Computed values

DFT-PBEsol predicts that a neutral Te interstitial (Te_i) in AlGa4CuTe8 (space group P-42m, no. 111) (28-atom supercell, referenced to the pure elements) has an E_f of 2.11 eV.
r2SCAN+SOC predicts that a neutral Au vacancy in Ca2AuCu (space group P4/mmm) (32-atom cell, from the pure elements) has an E_f of 1.64 eV.